Computed values

a-Ti–Nb–Ta–O (13.1 at.% Ti, 11 at.% Nb, 6.4 at.% Ta and 69.6 at.% O) by r2SCAN+rVV10 (remark: a learned potential made the glass) -> density d 5.07 g/cm3
rhombohedral C60 polymer (C), substitutional Ga (Ga(C)) by r2SCAN+rVV10, against HSE06's band edges -> ionisation energy of the defect's deepest level with respect to the closer band edge 0.11 eV
MgGa2TeO6 [C2/c] by r2SCAN shifted to the HSE06 gap -> refractive index n along [010] at λ = 589 nm 1.96, index of refraction at 589 nm along a principal axis tilted 33° from a 2.07, refractive index at 589 nm at 20° to the c axis 2.08
Ce3CaSe4 [#65] by HSE06 hybrid DFT -> mean atomic volume 27 Å³ per atom
Y2(CN2)3 [R-3c], N vacancy by r2SCAN with HSE06 band edges -> E(-3/-2) - E_VBM 5.07 eV, E_CBM - E(-3/-2) 0.15 eV
YO4N [#54] by r2SCAN+rVV10 -> geometric thickness of one layer (without vdW radii) 9.01 angstrom, interlayer d-spacing of the bulk 9.19 angstrom, closest atomic contact between neighboring layers 2.74 angstrom
FeYC2 [#129] by DFT (PBEsol) -> ρ_calc 6.286 g/cm3, average nearest-neighbor distance 1.827 angstrom, a 3.474 angstrom, unit-cell edge length c 7.388 angstrom, average distance from the Y site to its 5 nearest neighbors 2.446 angstrom
TiV5P6O24 [#1] by r2SCAN+U -> Pugh's ratio B/G 2.76, longitudinal sound velocity 8.19 km s⁻¹, sound velocity vT (shear mode) 4.05 km s⁻¹, mean sound speed 4.54 km s⁻¹, T_Debye 590 K, minimal lattice thermal conductivity (k_min) 1.7 W/(m K)
Bi2S2Te [C2/m], -1.5% uniaxial strain along [100] by N12 -> calculated band-gap energy 1.1 eV
Rh2NiSr3O9 [#164] by r2SCAN+U -> calculated E_CBM − E_VBM in the gapped spin channel 1.01 eV
V2O2CN2 [#164] by r2SCAN+SOC -> local orbital moment on V for spin quantisation along the c axis -0.024 μ_B, V orbital moment for magnetization along the a axis -0.030 μ_B
Na(CH4ON2)Cl·H2O [#5] by r2SCAN+rVV10 -> mh* (∥ b) 2.6 m0, hole effective mass along [001] 5.5 m0
a-Al–Si–Ba–Y–O (22.1 at.% Al, 11.5 at.% Si, 2.3 at.% Ba, 2.3 at.% Y and 61.8 at.% O) by r2SCAN with HSE06's shift (remark: a learned potential made the glass) -> calculated Tauc band gap 6.171 eV, index of refraction at 633 nm 1.625
AuSbS2 [#2] by r2SCAN+rVV10 -> E_above_hull 86 meV atom⁻¹, cohesive energy 3.33 eV/atom, ρ_calc 6.23 g/cm3, energy of formation including the spin-orbit interaction -0.121 eV/atom
NbV6Ru5 [Cmmm] by r2SCAN meta-GGA -> plasma frequency 4.30 eV, Fermi velocity vF (rms) 3.15 ×10⁵ m/s, product of resistivity and mean free path 9.42 ×10⁻¹⁶ Ω m², ωp,min 4.12 eV, highest plasma frequency ωp in any direction 4.41 eV, resistivity–mean free path product along the best axis 8.98 ×10⁻¹⁶ Ω m²
Ag2BaSiTeS3 [#1] by r2SCAN+rVV10 -> me* at 13° from a 0.44 m0, effective electron mass at 28° to the [011] direction 0.49 m0, effective electron mass at 12° to the [1−11] direction 0.53 m0